Calculations on VNi4Mg13O18(001) surface [P4/nmm, no. 129] (on: cation) with r2SCAN+U yield an energy of adsorption of CO at a metal or metalloid ion site of -1.26 eV, an energy of adsorption of H2O at a metal or metalloid ion site of -0.67 eV and an E_ads(CO) − E_ads(H2O) on a metal or metalloid ion of -0.59 eV.